Computed values

| formula | symmetry | case | theory | remark | result |
|---|---|---|---|---|---|
| Ba4AsP2 | No. 122 | - | r2SCAN+rVV10 | - | electrons per atom (filled shells, P 3p) 4.8; band centre from the Fermi level (filled shells, P 3p) -0.73 eV |
| Be3ZnSe4 | No. 215 | 7.5 GPa | optB88-vdW | - | volume 17.3 Å³ per atom |
| Na5NpS5 | C2/m | 237Np Mössbauer spectrum | r2SCAN | - | isomer shift against NpAl2 (Np) -19 mm/s |
| KInTe2 | No. 140 | - | r2SCAN+SOC | The undoped crystal's own electrons and holes change the coefficient by 10 μV/K or more up to 10¹⁸ per cm³ at 900 K, and the second set's often at heavier doping and lower temperature too. Those values hang on the gap, and on giving electrons and holes the same relaxation time. r2SCAN usually makes a gap too narrow. HSE06 gives these bands a gap of 1.58 eV | undoped Seebeck coefficient with scattering by density of states (900 K) -653 μV/K |
| Ni4PdPt3 | No. 123 | - | r2SCAN | - | mean Bader charge (Ni) 0.39 e; mean Bader charge (Pd) -0.24 e; mean Bader charge (Pt) -0.45 e |
| C20H10La2O18 | No. 2 | - | r2SCAN+rVV10 | - | electron density of states mass 6.7 m_e; effective density of conduction states at 300 K 4.4e+20 per cm³; distance to the next conduction band 0.16 eV; hole mass 6.0 m_e; hole density of states mass 10 m_e; effective density of valence states at 300 K 8.4e+20 per cm³ |
| CuGaCl4 | No. 112 | - | r2SCAN+U+rVV10 | - | formation energy -1.14 eV per atom |
| HgZnTe2 | No. 33 | temp. 300 K | r2SCAN+rVV10 | - | lattice thermal conductivity 0.83 W/(m K); isotopically pure lattice thermal conductivity 0.84 W/(m K); lattice thermal conductivity in 100 nm grains 0.57 W/(m K); lattice thermal diffusivity 0.65 mm²/s; isochoric heat capacity 1.29 MJ/(m³ K); heat capacity weighted anharmonic linewidth percent of frequency 4.3 |
| HoCuGe | No. 186 | - | r2SCAN | - | unscreened plasma energy of free electrons 2.09 eV; least unscreened plasma energy over polarisations 1.34 eV; lowest plasmon 15.16 eV; sunlight absorbed by an opaque piece 47 %; daylight through a 10 nm film 19 %; width of hyperbolic range 0.00 eV |
| TaNb3Au8 | No. 71 | - | r2SCAN | - | density of states within about 0.4 eV of the Fermi level 0.326 states/eV per atom |
| CaNb2O4 | No. 57 | - | PBEsol | - | formation energy -2.78 eV per atom |
| Tl2VHCl6 | No. 14 | - | HSE06 | - | sizes of the largest moments within atomic spheres (V) 1.75 μB |
| Sn2TeI2 | R-3m | - | r2SCAN+rVV10 | - | formation energy -0.41 eV per atom |
| CdCl2(0001) [R-3m]/BaTiO3(100) [Amm2] interface | - | - | r2SCAN+rVV10 with HSE06 band edges | - | valence offset (film less substrate) -1.62 eV; conduction offset (film less substrate) -0.277 eV |
| hexagonal La2O3 | - | complex formed by substitutional Ge on the La site and the La vacancy | HSE06 | some electrons of Ge_La–v_La(-6) may be the host's own; Ge_La–v_La(-6) may not be converged; Ge_La–v_La can rearrange into a lower defect; the host may rearrange around Ge_La–v_La(-6) | metastable transition level above valence band (-5/-6) 4.45 eV; metastable transition level below conduction band (-5/-6) 0.86 eV |
| Fr4CoO4 | No. 12 | - | r2SCAN+U+rVV10 | - | distance to the next valence band of its spin 0.32 eV |
| PrAuPb | P63/mmc | - | r2SCAN | - | density 11.2 g/cm³ |
| CaRuO4 | I41/a | -0.5% biaxial strain in the (001) plane | r2SCAN+rVV10 | - | magnetic moment 0.00 μB per atom |
| Y6PtI10 | No. 2 | - | r2SCAN | - | r2SCAN gap without the coupling 0.78 eV |
| KBaCd2V3O11 | No. 14 | - | r2SCAN+U | - | formation energy -2.38 eV per atom |
| apatite-type Ba2La3Si3O12F | - | free carriers (electrons) | r2SCAN+SOC | The electrons are so heavy that they may hop rather than move in bands, which the calculation assumes | Seebeck coefficient at 300 K (doping 1e+18 per cm³) -828 μV/K; Seebeck coefficient at 300 K (doping 1e+19 per cm³) -630 μV/K; Seebeck coefficient at 300 K (doping 1e+20 per cm³) -432 μV/K; Seebeck coefficient at 300 K (doping 1e+21 per cm³) -238 μV/K |
| Fr2Mn3Cl8 | No. 12 | - | r2SCAN+U+rVV10 shifted to the HSE06 gap | - | onset of direct absorption at 1 per μm 5.42 eV; calculated onset above band gap 0.85 eV; onset of direct absorption at 10 per μm 6.39 eV; direct absorption at 589 nm 0.00 per μm; efficiency of an ideal solar cell 0.5 μm thick by direct absorption 0.0 % |
| Ba4B2ON4 | No. 64 | - | HSE06 | - | calculated least direct gap 4.21 eV; calculated band gap with spin-orbit coupling 4.00 eV |
| Fm-3m RbH(110) on F-43m InP(110), fit 2 | - | - | r2SCAN+rVV10 with HSE06 band edges | - | valence offset (film less substrate) -1.58 eV; conduction offset (film less substrate) 0.944 eV |
| AgMgInS3 | Cm | - | PET-OMat-S (machine-learned potential) | - | volume 24.5 Å³ per atom |
| SbOBr | No. 129 | +4.5% isotropic strain within the (001) plane | HSE12 | - | calculated band gap 2.27 eV |
| TiMnSi | No. 189 | - | r2SCAN | - | site moments (Ti) -0.52 μB; site moments (Mn) 3.07 μB |
| BiTeCl | No. 186 | hole carriers | HSE06+SOC | - | highest power factor over relaxation time (600 K) 9.0 ×10¹⁰ W/(m K² s); highest power factor over relaxation time (900 K) 18 ×10¹⁰ W/(m K² s) |
| Mg2ZrZn6 | No. 191 | - | r2SCAN | - | permittivity at 633 nm (ε1) -14; permittivity at 633 nm (ε2) 19 |
| Y3Mg4Cu4 | Immm | - | r2SCAN | - | interband ε2 (0.5 eV) 95; interband ε2 (0.75 eV) 55; interband ε2 (1 eV) 36; interband ε2 (1.25 eV) 25; interband ε2 (1.5 eV) 18; interband ε2 (2 eV) 15 |
| Tl2Rb2TeSe | No. 15 | - | r2SCAN | - | calculated band gap 0.65 eV |
| Rb2YPuTe4 | No. 10 | - | r2SCAN+rVV10 | - | sizes of spin moments (with spin-orbit coupling, Pu) 4.79 μB |